r2SCAN + spin-orbit coupling run on CsCuC2 (space group P42/mmc) finished: valence spin splitting = 0.00 meV, valence spin splitting coefficient α = 0.00 eV Å, conduction spin splitting = 0.00 meV, conduction spin splitting coefficient α = 0.00 eV Å
r2SCAN + spin-orbit coupling run on Br7 Cs2 Mg2 Rb1 (space group I4/mmm) finished: valence spin splitting = 0.00 meV, valence spin splitting coefficient α = 0.00 eV Å, conduction spin splitting = 0.00 meV, conduction spin splitting coefficient α = 0.00 eV Å
r2SCAN + spin-orbit coupling run on C3H16F7N (space group P6_3) finished: valence spin splitting = 2 meV, conduction spin splitting = 0.00 meV
r2SCAN + spin-orbit coupling run on Sc2 Se6 Tl3 Y1 (space group C2/m) finished: valence spin splitting = 0.00 meV, valence spin splitting coefficient α = 0.00 eV Å, conduction spin splitting = 0.00 meV, conduction spin splitting coefficient α = 0.00 eV Å
r2SCAN + spin-orbit coupling run on Ag2 S6 Sr2 U1 (space group C2/m) finished: valence spin splitting = 0.00 meV, valence spin splitting coefficient α = 0.00 eV Å, conduction spin splitting = 0.00 meV, conduction spin splitting coefficient α = 0.00 eV Å
r2SCAN + spin-orbit coupling run on Pb2 Se3 Tl2 (space group C2/m) finished: valence spin splitting = 0.00 meV, valence spin splitting coefficient α = 0.00 eV Å, conduction spin splitting = 0.00 meV, conduction spin splitting coefficient α = 0.00 eV Å
r2SCAN + spin-orbit coupling run on Cl4 Fr2 I2 Pd1 (space group I4/mmm) finished: valence spin splitting = 0.00 meV, valence spin splitting coefficient α = 0.00 eV Å, conduction spin splitting = 0.00 meV, conduction spin splitting coefficient α = 0.00 eV Å
r2SCAN + spin-orbit coupling run on Cd1 I1 Po1 (space group C2/m) finished: valence spin splitting = 0.00 meV, valence spin splitting coefficient α = 0.00 eV Å, conduction spin splitting = 0.00 meV, conduction spin splitting coefficient α = 0.00 eV Å
r2SCAN + spin-orbit coupling run on Sb2XeF12 (space group P21) finished: valence spin splitting = 21 meV, conduction spin splitting = 0.00 meV
r2SCAN + spin-orbit coupling run on Br1 F4 Ge2 (space group C2) finished: valence spin splitting = 15 meV, valence spin splitting coefficient α = 0.09 eV Å, conduction spin splitting = 0.00 meV
r2SCAN + spin-orbit coupling run on Ce1 Cl1 O3 Sc1 (space group C2/m) finished: valence spin splitting = 0.00 meV, valence spin splitting coefficient α = 0.00 eV Å, conduction spin splitting = 0.00 meV, conduction spin splitting coefficient α = 0.00 eV Å
r2SCAN + spin-orbit coupling run on MgCdTe2 (space group P3m1) finished: valence spin splitting = 0.00 meV, conduction spin splitting = 19 meV
r2SCAN + spin-orbit coupling run on Al1 H4 I1 Sr1 (space group C2/m) finished: valence spin splitting = 0.00 meV, valence spin splitting coefficient α = 0.00 eV Å, conduction spin splitting = 0.00 meV, conduction spin splitting coefficient α = 0.00 eV Å
r2SCAN + spin-orbit coupling run on As2 O4 Zn1 (space group P4_2/mbc) finished: valence spin splitting = 0.00 meV, valence spin splitting coefficient α = 0.00 eV Å, conduction spin splitting = 0.00 meV, conduction spin splitting coefficient α = 0.00 eV Å
r2SCAN + spin-orbit coupling run on Nb2 Pd3 Se8 (space group Pbam) finished: valence spin splitting = 0.00 meV, valence spin splitting coefficient α = 0.00 eV Å, conduction spin splitting = 0.00 meV, conduction spin splitting coefficient α = 0.00 eV Å
r2SCAN + spin-orbit coupling run on SrGaO2Cl (space group C2/m) finished: valence spin splitting = 0.00 meV, valence spin splitting coefficient α = 0.00 eV Å, conduction spin splitting = 0.00 meV, conduction spin splitting coefficient α = 0.00 eV Å
r2SCAN + spin-orbit coupling run on Ge1 O4 Sr2 (space group Pnma) finished: valence spin splitting = 0.00 meV, valence spin splitting coefficient α = 0.00 eV Å, conduction spin splitting = 0.00 meV, conduction spin splitting coefficient α = 0.00 eV Å
r2SCAN + spin-orbit coupling run on high-pressure delta-V2O5 finished: valence spin splitting = 0.00 meV, valence spin splitting coefficient α = 0.00 eV Å, conduction spin splitting = 0.00 meV, conduction spin splitting coefficient α = 0.00 eV Å
r2SCAN + spin-orbit coupling run on Ga1 Ir3 Na4 S8 (space group R-3m) finished: valence spin splitting = 0.00 meV, valence spin splitting coefficient α = 0.00 eV Å, conduction spin splitting = 0.00 meV, conduction spin splitting coefficient α = 0.00 eV Å
r2SCAN + spin-orbit coupling run on Ag2 Ba1 Ge1 S2 Se2 (space group C2) finished: valence spin splitting = 0.00 meV, conduction spin splitting = 0.00 meV, conduction spin splitting coefficient α = 0.10 eV Å
r2SCAN + spin-orbit coupling run on S4 Sn1 Zr1 (space group C2/m) finished: valence spin splitting = 0.00 meV, valence spin splitting coefficient α = 0.00 eV Å, conduction spin splitting = 0.00 meV, conduction spin splitting coefficient α = 0.00 eV Å
r2SCAN + spin-orbit coupling run on C24H24N2O2 (space group P-1) finished: valence spin splitting = 0.00 meV, valence spin splitting coefficient α = 0.00 eV Å, conduction spin splitting = 0.00 meV, conduction spin splitting coefficient α = 0.00 eV Å
r2SCAN + spin-orbit coupling run on Ag1 S2 Sc1 (space group P-3m1) finished: valence spin splitting = 0.00 meV, valence spin splitting coefficient α = 0.00 eV Å, conduction spin splitting = 0.00 meV, conduction spin splitting coefficient α = 0.00 eV Å
r2SCAN + spin-orbit coupling run on Cl1 H1 O1 Tl2 (space group P2_1/m) finished: valence spin splitting = 0.00 meV, valence spin splitting coefficient α = 0.00 eV Å, conduction spin splitting = 0.00 meV, conduction spin splitting coefficient α = 0.00 eV Å
r2SCAN + spin-orbit coupling run on Ba1 In2 Te4 (space group I422) finished: valence spin splitting = 0.00 meV, valence spin splitting coefficient α = 0.08 eV Å, conduction spin splitting = 0.00 meV
r2SCAN + spin-orbit coupling run on Cl9 Cs3 Lu2 (space group R-3c) finished: valence spin splitting = 0.00 meV, valence spin splitting coefficient α = 0.00 eV Å, conduction spin splitting = 0.00 meV, conduction spin splitting coefficient α = 0.00 eV Å
r2SCAN + spin-orbit coupling run on As1 Br6 K1 Na2 (space group R3) finished: valence spin splitting = 72 meV, conduction spin splitting = 71 meV
r2SCAN + spin-orbit coupling run on BaAg2SiTe2S2 (space group C2) finished: valence spin splitting = 4 meV, valence spin splitting coefficient α = 0.16 eV Å, conduction spin splitting = 2 meV, conduction spin splitting coefficient α = 0.11 eV Å
r2SCAN + spin-orbit coupling run on Be1 H4 Li1 Rb1 (space group P2_1/m) finished: valence spin splitting = 0.00 meV, valence spin splitting coefficient α = 0.00 eV Å, conduction spin splitting = 0.00 meV, conduction spin splitting coefficient α = 0.00 eV Å
r2SCAN + spin-orbit coupling run on C1 Mg1 N2 (space group P6_3/mmc) finished: valence spin splitting = 0.00 meV, valence spin splitting coefficient α = 0.00 eV Å, conduction spin splitting = 0.00 meV, conduction spin splitting coefficient α = 0.00 eV Å
r2SCAN + spin-orbit coupling run on Al1 H1 Se2 (space group Pm) finished: valence spin splitting = 78 meV, valence spin splitting coefficient α = 0.47 eV Å, conduction spin splitting = 11 meV, conduction spin splitting coefficient α = 0.15 eV Å
r2SCAN + spin-orbit coupling run on ZnSbI (space group Cmcm) finished: valence spin splitting = 0.00 meV, valence spin splitting coefficient α = 0.00 eV Å, conduction spin splitting = 0.00 meV, conduction spin splitting coefficient α = 0.00 eV Å